At the r2SCAN meta-GGA level, Pb2Cd2S3Se [R-3m] shows a unit cell volume (hexagonal axes) of 573.7 Å³ and a number of atoms in the cell of 24. According to DFT (PBEsol), InGaAl3Sb5 [Imm2, orthorhombic] has a unit cell volume of 601.3 Å³ and a number of formula units Z of 2. At the SOGGA level, LaHf2Hg3In6 [C2/m, monoclinic] shows a unit cell volume of 530.0 Å³ and a number of formula units Z of 2. At the r2SCAN+rVV10 level, LaSb [P63/mmc, hexagonal] shows a unit cell volume (4 atoms) of 171.6 Å³. According to r2SCAN+rVV10, NaNbSe2 [P63/mmc, hexagonal] has a unit cell volume (8 atoms) of 161.2 Å³. According to DFT (PBEsol), OsSe2 [Pa-3] has a unit cell volume of 209.8 Å³ and a number of formula units Z of 4. According to rev-vdW-DF2, Li2PbZn3Cl12 [P21/c, monoclinic] has a unit cell volume of 1755 Å³ and a number of formula units Z of 4. According to DFT (PBEsol), Sn5CdSe6 [C2/m, monoclinic] has a unit cell volume (Z = 2) of 615.5 Å³. At the PET-OMAD-S (machine-learned potential) level, Zr3RuRh2 [P-3m1, trigonal] shows a unit cell volume of 102.6 Å³, a number of formula units Z of 1 and a volume per atom of 17.09 Å³. At the HSE06 hybrid DFT level, Sb5O7I [P21/c, monoclinic] shows a unit cell volume of 1080 Å³ and a number of formula units Z of 4. According to r2SCAN meta-GGA, Cs2TlGaF6 [P-3m1, trigonal] has a unit cell volume of 238.0 Å³ and a number of atoms in the cell of 10. At the r2SCAN meta-GGA level, EuSn3 [Pm-3m, cubic] (remark: not the ground state) shows a unit cell volume of 107.6 Å³ and a number of formula units Z of 1. According to r2SCAN+D3(BJ)+SOC, HfTa2CN2 [I4mm, tetragonal] has a unit cell volume (12 atoms) of 132.9 Å³. According to r2SCAN meta-GGA, Ag2IrGa [Amm2] has a unit cell volume of 514.9 Å³ and a number of formula units Z of 8. According to MACE-MPA-0 (machine-learned potential), MgAg2SnTe4 [I-4, tetragonal] has a unit cell volume of 554.2 Å³, a number of formula units Z of 2 and a volume per atom of 34.64 Å³. According to DFT-LDA, rock-salt GeSe [Fm-3m] has a unit cell volume of 167.1 Å³ and a number of formula units Z of 4. At the MACE-MPA-0 (machine-learned potential) level, CdSeO4 [Cmcm, orthorhombic] shows a unit cell volume of 368.2 Å³, a number of atoms in the cell of 24 and a volume per atom of 15.34 Å³. At the HSE06 hybrid DFT level, HfCr2N [P4/nmm] shows a unit cell volume (Z = 2) of 93.71 Å³ and a volume per atom of 11.71 Å³. At the HSE06 hybrid DFT level, SrLa2O2F4 [I4/mmm, tetragonal] shows a unit cell volume of 267.6 Å³, a number of formula units Z of 2 and a volume per atom of 14.87 Å³. At the vdW-DF3-opt2 level, Ag3CuS2 [I41/amd, tetragonal] shows a unit cell volume of 850.6 Å³ and a number of formula units Z of 8. At the PET-MAD-S 1.6 (machine-learned potential) level, WO3 [P-421m, tetragonal] shows a unit cell volume (Z = 4) of 222.7 Å³. At the r2SCAN meta-GGA level, HfNb4C4N [I4/mmm, tetragonal] shows a unit cell volume of 227.2 Å³ and a number of formula units Z of 2. According to DFT-LDA, In5AlP4Bi2 [P3m1, trigonal] has a unit cell volume of 330.2 Å³ and a number of formula units Z of 1. According to r2SCAN meta-GGA, NaBaHfBiO6 [P4/nmm] has a unit cell volume (Z = 2) of 285.0 Å³. According to r2SCAN meta-GGA, ZnCd5Te6 [P31m, trigonal] has a unit cell volume (Z = 1) of 408.8 Å³ and a volume per atom of 34.06 Å³. According to PET-OMAD-S (machine-learned potential), rock-salt AlAs [Fm-3m, cubic] has a unit cell volume of 144.1 Å³ and a number of formula units Z of 4. At the r2SCAN+D3(BJ) level, ZrSe2 [R-3m, rhombohedral] shows a unit cell volume (hexagonal axes) of 236.0 Å³ and a number of formula units Z of 3. At the r2SCAN meta-GGA level, V4CoNi3Si4 [Pmm2, orthorhombic] shows a unit cell volume (Z = 1) of 160.5 Å³ and a volume per atom of 13.37 Å³. According to PET-OMAD-S+D3(BJ) (machine-learned potential), C5H4N2O2 [P21/m, monoclinic] has a unit cell volume (Z = 2) of 244.4 Å³. According to HSEsol, LiNb3O8 [P21/c, monoclinic] has a unit cell volume (48 atoms) of 534.7 Å³. At the DFT (PBEsol) level, Ti2GaC [R3m, rhombohedral] shows a unit cell volume (hexagonal axes) of 160.2 Å³ and a number of atoms in the cell of 12. According to r2SCAN meta-GGA, Mg8Pd2Au [Immm] has a unit cell volume (Z = 2) of 412.3 Å³.